Formula  Symmetry  Method  Result
calcium mercury oxide (Ca3HgO4)  Pmmn  r2SCAN+rVV10  cell volume V 260.0 Å³; number of atoms in the cell 16
CdMg2STe2  C222  SevenNet-l3i5 (machine-learned potential)  cell volume V 330.2 Å³; number of atoms in the cell 12
ordered Hg0.5Zn0.5S0.5Te0.5  P3m1  PET-OMat-S (machine-learned potential)  cell volume V 225.8 Å³; number of atoms in the cell 8
strontium cadmium sulfide (SrCd4S5)  R-3m  MACE-MPA-0 (machine-learned potential)  cell volume V (hexagonal axes) 662.3 Å³; number of formula units Z 3
ordered HgS0.25Se0.25Te0.5  R3m  MACE-MPA-0 (machine-learned potential)  cell volume V (hexagonal axes, 24 atoms) 793.8 Å³
ZrSeTe  P63mc  rev-vdW-DF2  cell volume V (Z = 2) 168.1 Å³; volume per atom 28.02 Å³
CoNi2Al3 intermetallic  P4/mmm  GGA-PBEsol  cell volume V 69.84 Å³; number of atoms in the cell 6
Se2S  C2  PBE+D3(BJ)  cell volume V 141.2 Å³; number of atoms in the cell 6
cubic perovskite CsMgF3  -  PET-OMAD-S (machine-learned potential)  cell volume V (Z = 1) 72.66 Å³
Sn2CSi5  Cmm2  r²SCAN  cell volume V (Z = 2) 326.0 Å³; volume per atom 20.38 Å³
cubic SrHfO3  Pm-3m  LDA  cell volume V (5 atoms) 67.02 Å³
rock-salt RbI  -  PW91  cell volume V 417.9 Å³; number of formula units Z 4
palladium silver boride (Pd6Ag2B)  Fm-3m  mBEEF  cell volume V 527.0 Å³; number of formula units Z 4
1T-TaTe2  P-3m1  r2SCAN+D3(BJ)  cell volume V (3 atoms) 81.51 Å³
Nb2CSb  P63/mmc  LDA  cell volume V 122.0 Å³; number of formula units Z 2
Fe5Si2B  I4/mcm  r²SCAN  cell volume V 335.7 Å³; number of formula units Z 4
calcium aluminum antimonide (Ca5Al2Sb)  I4/mcm  r²SCAN  cell volume V (Z = 4) 978.9 Å³; volume per atom 30.59 Å³
BaCuP2O7  P-1  r²SCAN  cell volume V (Z = 2) 285.3 Å³; volume per atom 12.97 Å³
ordered RbAu3Si0.5Ge0.5  R3m  PET-OMat-S (machine-learned potential)  cell volume V (hexagonal axes, 30 atoms) 745.4 Å³
magnesium titanium fluoride (MgTiF6)  R-3  r²SCAN  cell volume V (hexagonal axes, Z = 3) 339.2 Å³
ordered Hf0.5Zr0.5Se2  P-4m2  LDA  cell volume V (6 atoms) 136.9 Å³
rock-salt AgF  Fm-3m  r²SCAN  cell volume V 119.1 Å³; number of formula units Z 4
scandium lead tantalum selenide (ScPb2TaSe6)  Fm-3m  MACE-MPA-0 (machine-learned potential)  cell volume V (Z = 4) 1073 Å³
MnFeNi2 intermetallic  R3m  SevenNet-l3i5 (machine-learned potential)  cell volume V (hexagonal axes, Z = 3) 128.6 Å³